According to PET-MAD-S 1.6 (machine-learned potential), In3Ga2PSb4 (space group Imm2) has a conventional cell volume of 610.2 Å³ and a number of formula units Z of 2.
According to WC, cubic Ge$_{3}$Sn (space group No. 225) has a volume of the conventional unit cell of 334.5 Å³ and a number of atoms in the cell of 16.
According to DFT-r2SCAN, AgCo2CrS4 (space group C2/m) has a cell volume (Z = 2) of 303.0 Å³.
At the PET-MAD-S 1.6 (machine-learned potential) level, rhombohedral In$_{5}$PNSb$_{3}$ (space group No. 160) shows a cell volume V (hexagonal axes) of 864.0 Å³, a number of atoms in the cell of 30 and a volume per atom of 28.80 Å³.
At the optB88-vdW level, orthorhombic GaInY$_{2}$N$_{4}$ (space group No. 38) shows a unit cell volume of 259.0 Å³ and a number of atoms in the cell of 16.
At the DFT-PBEsol level, monoclinic Sn$_{2}$Ba$_{4}$Sb$_{5}$ (space group No. 10) shows a volume of the conventional unit cell (Z = 1) of 378.1 Å³.
At the CHGNet 0.3.0 (machine-learned potential) level, cubic Zr$_{3}$PbO$_{4}$F$_{6}$ (space group No. 225) shows a cell volume V of 1366 Å³, a number of formula units Z of 8 and a volume per atom of 12.20 Å³.
At the PET-OMat-S (machine-learned potential) level, HfZrAl (space group P63/mmc) shows a volume of the unit cell of 121.8 Å³, a number of formula units Z of 2 and a volume per atom of 20.30 Å³.
At the PBE+D3(BJ) level, trigonal WTa$_{3}$S$_{7}$Se (space group No. 156) shows a conventional cell volume of 221.9 Å³, a number of formula units Z of 1 and a volume per atom of 18.49 Å³.
At the DFT-r2SCAN level, tetragonal Zr$_{2}$Si (space group No. 129) shows a volume of the unit cell of 117.8 Å³ and a number of formula units Z of 2.
At the DFT-r2SCAN level, trigonal LuNaF$_{4}$ (space group No. 143) shows a unit cell volume (54 atoms) of 623.7 Å³ and a volume per atom of 11.55 Å³.
At the DFT-PBEsol level, rhombohedral Zn$_{3}$HgCdS$_{5}$ (space group No. 160) shows a volume of the conventional unit cell (hexagonal axes) of 643.0 Å³ and a number of atoms in the cell of 30.